{"compound": "C15H16N2O6", "space_group": "P2_1", "method": "r2SCAN+rVV10 shifted to the HSE06 gap", "direct optical absorption onset E_onset at 1 μm⁻¹ [eV]": 4.72, "calculated offset of the absorption onset above the band gap [eV]": 0.07, "direct optical absorption onset E_onset at 10 μm⁻¹ [eV]": 5.86, "optical absorption coefficient for vertical transitions at a wavelength of 589 nm [per μm]": 0.00, "ideal solar cell efficiency η (thickness L = 0.5 μm, direct absorption) [%]": 0.0}
{"compound": "Co2CaO4", "space_group": "Cmcm", "method": "r2SCAN+U shifted to the HSE06 gap", "direct optical absorption onset E_onset at 1 μm⁻¹ [eV]": 2.93, "calculated offset of the absorption onset above the band gap [eV]": 0.17, "direct optical absorption onset E_onset at 10 μm⁻¹ [eV]": 3.00, "optical absorption coefficient for vertical transitions at a wavelength of 589 nm [per μm]": 0.00, "ideal solar cell efficiency η (thickness L = 0.5 μm, direct absorption) [%]": 5.0}
{"compound": "C17H15BrO", "space_group": "C2", "method": "r2SCAN+rVV10 shifted to the HSE06 gap", "direct optical absorption onset E_onset at 1 μm⁻¹ [eV]": 4.83, "calculated offset of the absorption onset above the band gap [eV]": 0.02, "direct optical absorption onset E_onset at 10 μm⁻¹ [eV]": 5.16, "optical absorption coefficient for vertical transitions at a wavelength of 589 nm [per μm]": 0.00, "ideal solar cell efficiency η (thickness L = 0.5 μm, direct absorption) [%]": 0.0}
{"compound": "V2SnSrO8", "space_group": "P-3m1", "method": "r2SCAN shifted to the HSE06 gap", "direct optical absorption onset E_onset at 1 μm⁻¹ [eV]": 5.12, "calculated offset of the absorption onset above the band gap [eV]": 0.29, "direct optical absorption onset E_onset at 10 μm⁻¹ [eV]": 5.28, "optical absorption coefficient for vertical transitions at a wavelength of 589 nm [per μm]": 0.00, "ideal solar cell efficiency η (thickness L = 0.5 μm, direct absorption) [%]": 0.0}
{"compound": "SrTlO2Br", "space_group": "P2_1/m", "method": "r2SCAN+rVV10 shifted to the HSE06 gap", "direct optical absorption onset E_onset at 1 μm⁻¹ [eV]": 3.70, "calculated offset of the absorption onset above the band gap [eV]": 0.52, "direct optical absorption onset E_onset at 10 μm⁻¹ [eV]": 4.15, "optical absorption coefficient for vertical transitions at a wavelength of 589 nm [per μm]": 0.00, "ideal solar cell efficiency η (thickness L = 0.5 μm, direct absorption) [%]": 0.5}
{"compound": "Zn2As2O7", "space_group": "C2/c", "method": "r2SCAN shifted to the HSE06 gap", "direct optical absorption onset E_onset at 1 μm⁻¹ [eV]": 4.89, "calculated offset of the absorption onset above the band gap [eV]": 0.69, "direct optical absorption onset E_onset at 10 μm⁻¹ [eV]": 5.76, "optical absorption coefficient for vertical transitions at a wavelength of 589 nm [per μm]": 0.00, "ideal solar cell efficiency η (thickness L = 0.5 μm, direct absorption) [%]": 0.0}
{"compound": "PaScMg2S6", "space_group": "R3", "method": "r2SCAN shifted to the HSE06 gap", "direct optical absorption onset E_onset at 1 μm⁻¹ [eV]": 3.12, "calculated offset of the absorption onset above the band gap [eV]": 0.08, "direct optical absorption onset E_onset at 10 μm⁻¹ [eV]": 3.37, "optical absorption coefficient for vertical transitions at a wavelength of 589 nm [per μm]": 0.00, "ideal solar cell efficiency η (thickness L = 0.5 μm, direct absorption) [%]": 3.1}
{"compound": "C11H13N5", "space_group": "C2/c", "method": "r2SCAN+rVV10 shifted to the HSE06 gap", "direct optical absorption onset E_onset at 1 μm⁻¹ [eV]": 3.63, "calculated offset of the absorption onset above the band gap [eV]": 0.21, "direct optical absorption onset E_onset at 10 μm⁻¹ [eV]": 3.82, "optical absorption coefficient for vertical transitions at a wavelength of 589 nm [per μm]": 0.00, "ideal solar cell efficiency η (thickness L = 0.5 μm, direct absorption) [%]": 0.9}
{"compound": "cobaltic fluoride", "space_group": "C222", "method": "r2SCAN+U shifted to the HSE06 gap", "direct optical absorption onset E_onset at 1 μm⁻¹ [eV]": 4.04, "calculated offset of the absorption onset above the band gap [eV]": 0.15, "direct optical absorption onset E_onset at 10 μm⁻¹ [eV]": 4.61, "optical absorption coefficient for vertical transitions at a wavelength of 589 nm [per μm]": 0.00, "ideal solar cell efficiency η (thickness L = 0.5 μm, direct absorption) [%]": 0.0}
{"compound": "Ba3OS2", "space_group": "C2/c", "method": "r2SCAN+rVV10 shifted to the HSE06 gap", "direct optical absorption onset E_onset at 1 μm⁻¹ [eV]": 3.96, "calculated offset of the absorption onset above the band gap [eV]": 0.11, "direct optical absorption onset E_onset at 10 μm⁻¹ [eV]": 4.21, "optical absorption coefficient for vertical transitions at a wavelength of 589 nm [per μm]": 0.00, "ideal solar cell efficiency η (thickness L = 0.5 μm, direct absorption) [%]": 0.1}
{"compound": "Fe2(PO4)Cl", "space_group": "C2/c", "method": "r2SCAN+U shifted to the HSE06 gap", "direct optical absorption onset E_onset at 1 μm⁻¹ [eV]": 3.69, "calculated offset of the absorption onset above the band gap [eV]": 0.09, "direct optical absorption onset E_onset at 10 μm⁻¹ [eV]": 5.57, "optical absorption coefficient for vertical transitions at a wavelength of 589 nm [per μm]": 0.00, "ideal solar cell efficiency η (thickness L = 0.5 μm, direct absorption) [%]": 0.4}
{"compound": "V2K2O5", "space_group": "C2/m", "method": "r2SCAN+U shifted to the HSE06 gap", "direct optical absorption onset E_onset at 1 μm⁻¹ [eV]": 3.40, "calculated offset of the absorption onset above the band gap [eV]": 0.15, "direct optical absorption onset E_onset at 10 μm⁻¹ [eV]": 3.51, "optical absorption coefficient for vertical transitions at a wavelength of 589 nm [per μm]": 0.00, "ideal solar cell efficiency η (thickness L = 0.5 μm, direct absorption) [%]": 1.6}
{"compound": "Zr2MgF10", "space_group": "C2/c", "method": "r2SCAN shifted to the HSE06 gap", "direct optical absorption onset E_onset at 1 μm⁻¹ [eV]": 8.44, "calculated offset of the absorption onset above the band gap [eV]": 0.20, "direct optical absorption onset E_onset at 10 μm⁻¹ [eV]": 8.78, "optical absorption coefficient for vertical transitions at a wavelength of 589 nm [per μm]": 0.00, "ideal solar cell efficiency η (thickness L = 0.5 μm, direct absorption) [%]": 0.0}
{"compound": "Cu(SO2)2(PF6)2", "space_group": "Fdd2", "method": "r2SCAN shifted to the HSE06 gap", "direct optical absorption onset E_onset at 1 μm⁻¹ [eV]": 4.58, "calculated offset of the absorption onset above the band gap [eV]": 0.24, "direct optical absorption onset E_onset at 10 μm⁻¹ [eV]": 4.67, "optical absorption coefficient for vertical transitions at a wavelength of 589 nm [per μm]": 0.00, "ideal solar cell efficiency η (thickness L = 0.5 μm, direct absorption) [%]": 0.0}
{"compound": "C8H8FNO", "space_group": "Cc", "method": "r2SCAN+rVV10 shifted to the HSE06 gap", "direct optical absorption onset E_onset at 1 μm⁻¹ [eV]": 4.54, "calculated offset of the absorption onset above the band gap [eV]": 0.52, "direct optical absorption onset E_onset at 10 μm⁻¹ [eV]": 4.58, "optical absorption coefficient for vertical transitions at a wavelength of 589 nm [per μm]": 0.00, "ideal solar cell efficiency η (thickness L = 0.5 μm, direct absorption) [%]": 0.0}
{"compound": "rubidium bichromate", "space_group": "C2/c", "method": "r2SCAN shifted to the HSE06 gap", "direct optical absorption onset E_onset at 1 μm⁻¹ [eV]": 4.32, "calculated offset of the absorption onset above the band gap [eV]": 0.00, "direct optical absorption onset E_onset at 10 μm⁻¹ [eV]": 4.38, "optical absorption coefficient for vertical transitions at a wavelength of 589 nm [per μm]": 0.00, "ideal solar cell efficiency η (thickness L = 0.5 μm, direct absorption) [%]": 0.0}
{"compound": "C28H22CuN8O6", "space_group": "P-1", "method": "r2SCAN+rVV10 shifted to the HSE06 gap", "direct optical absorption onset E_onset at 1 μm⁻¹ [eV]": 4.38, "calculated offset of the absorption onset above the band gap [eV]": 1.15, "direct optical absorption onset E_onset at 10 μm⁻¹ [eV]": 4.62, "optical absorption coefficient for vertical transitions at a wavelength of 589 nm [per μm]": 0.00, "ideal solar cell efficiency η (thickness L = 0.5 μm, direct absorption) [%]": 0.6}
{"compound": "SrCs2Br2Cl2", "space_group": "I4/mmm", "method": "r2SCAN+rVV10 shifted to the HSE06 gap", "direct optical absorption onset E_onset at 1 μm⁻¹ [eV]": 5.81, "calculated offset of the absorption onset above the band gap [eV]": 0.06, "direct optical absorption onset E_onset at 10 μm⁻¹ [eV]": 6.60, "optical absorption coefficient for vertical transitions at a wavelength of 589 nm [per μm]": 0.00, "ideal solar cell efficiency η (thickness L = 0.5 μm, direct absorption) [%]": 0.0}
{"compound": "C15H18O3", "space_group": "C2", "method": "r2SCAN+rVV10 shifted to the HSE06 gap", "direct optical absorption onset E_onset at 1 μm⁻¹ [eV]": 3.75, "calculated offset of the absorption onset above the band gap [eV]": 0.68, "direct optical absorption onset E_onset at 10 μm⁻¹ [eV]": 4.56, "optical absorption coefficient for vertical transitions at a wavelength of 589 nm [per μm]": 0.00, "ideal solar cell efficiency η (thickness L = 0.5 μm, direct absorption) [%]": 0.9}
{"compound": "Cu2MnSiS4", "space_group": "I-42m", "method": "r2SCAN shifted to the HSE06 gap", "direct optical absorption onset E_onset at 1 μm⁻¹ [eV]": 2.89, "calculated offset of the absorption onset above the band gap [eV]": 0.03, "direct optical absorption onset E_onset at 10 μm⁻¹ [eV]": 3.49, "optical absorption coefficient for vertical transitions at a wavelength of 589 nm [per μm]": 0.00, "ideal solar cell efficiency η (thickness L = 0.5 μm, direct absorption) [%]": 5.6}
{"compound": "WCd2MgO6", "space_group": "P2_1/c", "method": "r2SCAN shifted to the HSE06 gap", "direct optical absorption onset E_onset at 1 μm⁻¹ [eV]": 4.36, "calculated offset of the absorption onset above the band gap [eV]": 0.32, "direct optical absorption onset E_onset at 10 μm⁻¹ [eV]": 4.51, "optical absorption coefficient for vertical transitions at a wavelength of 589 nm [per μm]": 0.00, "ideal solar cell efficiency η (thickness L = 0.5 μm, direct absorption) [%]": 0.0}
{"compound": "Cd2NaCl5", "space_group": "Cmcm", "method": "r2SCAN+rVV10 shifted to the HSE06 gap", "direct optical absorption onset E_onset at 1 μm⁻¹ [eV]": 4.91, "calculated offset of the absorption onset above the band gap [eV]": 0.80, "direct optical absorption onset E_onset at 10 μm⁻¹ [eV]": 5.38, "optical absorption coefficient for vertical transitions at a wavelength of 589 nm [per μm]": 0.00, "ideal solar cell efficiency η (thickness L = 0.5 μm, direct absorption) [%]": 0.0}
{"compound": "MoZnCa2N4", "space_group": "Pmn2_1", "method": "r2SCAN shifted to the HSE06 gap", "direct optical absorption onset E_onset at 1 μm⁻¹ [eV]": 3.46, "calculated offset of the absorption onset above the band gap [eV]": 0.10, "direct optical absorption onset E_onset at 10 μm⁻¹ [eV]": 3.78, "optical absorption coefficient for vertical transitions at a wavelength of 589 nm [per μm]": 0.00, "ideal solar cell efficiency η (thickness L = 0.5 μm, direct absorption) [%]": 1.4}
{"compound": "C18H13BrN2O", "space_group": "P-1", "method": "r2SCAN+rVV10 shifted to the HSE06 gap", "direct optical absorption onset E_onset at 1 μm⁻¹ [eV]": 3.74, "calculated offset of the absorption onset above the band gap [eV]": 0.12, "direct optical absorption onset E_onset at 10 μm⁻¹ [eV]": 3.74, "optical absorption coefficient for vertical transitions at a wavelength of 589 nm [per μm]": 0.00, "ideal solar cell efficiency η (thickness L = 0.5 μm, direct absorption) [%]": 0.4}
{"compound": "CsLi2Br3", "space_group": "Pbcn", "method": "r2SCAN+rVV10 shifted to the HSE06 gap", "direct optical absorption onset E_onset at 1 μm⁻¹ [eV]": 5.86, "calculated offset of the absorption onset above the band gap [eV]": 0.10, "direct optical absorption onset E_onset at 10 μm⁻¹ [eV]": 6.83, "optical absorption coefficient for vertical transitions at a wavelength of 589 nm [per μm]": 0.00, "ideal solar cell efficiency η (thickness L = 0.5 μm, direct absorption) [%]": 0.0}
{"compound": "C12H17NO5S", "space_group": "P-1", "method": "r2SCAN+rVV10 shifted to the HSE06 gap", "direct optical absorption onset E_onset at 1 μm⁻¹ [eV]": 5.02, "calculated offset of the absorption onset above the band gap [eV]": 0.02, "direct optical absorption onset E_onset at 10 μm⁻¹ [eV]": 5.07, "optical absorption coefficient for vertical transitions at a wavelength of 589 nm [per μm]": 0.00, "ideal solar cell efficiency η (thickness L = 0.5 μm, direct absorption) [%]": 0.0}
{"compound": "DyLaRb2S4", "space_group": "P2/m", "method": "r2SCAN+rVV10 shifted to the HSE06 gap", "remark": "4f levels left out", "direct optical absorption onset E_onset at 1 μm⁻¹ [eV]": 3.57, "calculated offset of the absorption onset above the band gap [eV]": 0.30, "direct optical absorption onset E_onset at 10 μm⁻¹ [eV]": 3.83, "optical absorption coefficient for vertical transitions at a wavelength of 589 nm [per μm]": 0.00, "ideal solar cell efficiency η (thickness L = 0.5 μm, direct absorption) [%]": 1.0}
{"compound": "K2CdSiO4", "space_group": "Pca21", "method": "r2SCAN shifted to the HSE06 gap", "direct optical absorption onset E_onset at 1 μm⁻¹ [eV]": 5.00, "calculated offset of the absorption onset above the band gap [eV]": 0.59, "direct optical absorption onset E_onset at 10 μm⁻¹ [eV]": 5.56, "optical absorption coefficient for vertical transitions at a wavelength of 589 nm [per μm]": 0.00, "ideal solar cell efficiency η (thickness L = 0.5 μm, direct absorption) [%]": 0.0}
{"compound": "LiFeVP2O10H2", "space_group": "P1", "method": "r2SCAN+U shifted to the HSE06 gap", "direct optical absorption onset E_onset at 1 μm⁻¹ [eV]": 3.37, "calculated offset of the absorption onset above the band gap [eV]": 0.30, "direct optical absorption onset E_onset at 10 μm⁻¹ [eV]": 4.03, "optical absorption coefficient for vertical transitions at a wavelength of 589 nm [per μm]": 0.00, "ideal solar cell efficiency η (thickness L = 0.5 μm, direct absorption) [%]": 1.4}
{"compound": "Rb3EuSi2O7", "space_group": "P63/mmc", "method": "r2SCAN shifted to the HSE06 gap", "direct optical absorption onset E_onset at 1 μm⁻¹ [eV]": 3.26, "calculated offset of the absorption onset above the band gap [eV]": 0.01, "direct optical absorption onset E_onset at 10 μm⁻¹ [eV]": 8.39, "optical absorption coefficient for vertical transitions at a wavelength of 589 nm [per μm]": 0.00, "ideal solar cell efficiency η (thickness L = 0.5 μm, direct absorption) [%]": 2.3}
{"compound": "Cs6ZnCl8", "space_group": "R-3", "method": "r2SCAN+rVV10 shifted to the HSE06 gap", "direct optical absorption onset E_onset at 1 μm⁻¹ [eV]": 5.87, "calculated offset of the absorption onset above the band gap [eV]": 0.10, "direct optical absorption onset E_onset at 10 μm⁻¹ [eV]": 6.24, "optical absorption coefficient for vertical transitions at a wavelength of 589 nm [per μm]": 0.00, "ideal solar cell efficiency η (thickness L = 0.5 μm, direct absorption) [%]": 0.0}
{"compound": "lithium rubidium molybdate", "space_group": "Cc", "method": "r2SCAN shifted to the HSE06 gap", "direct optical absorption onset E_onset at 1 μm⁻¹ [eV]": 6.16, "calculated offset of the absorption onset above the band gap [eV]": 0.02, "direct optical absorption onset E_onset at 10 μm⁻¹ [eV]": 6.19, "optical absorption coefficient for vertical transitions at a wavelength of 589 nm [per μm]": 0.00, "ideal solar cell efficiency η (thickness L = 0.5 μm, direct absorption) [%]": 0.0}